Calculated properties

SrGaS3 (space group Pbca) was studied in r2SCAN, where its magnetization M equals 0.0 μB per atom.
Fe2O(PO4) (space group I41md) was studied in r2SCAN+U, where its magnetization M equals 0.0 μB per atom.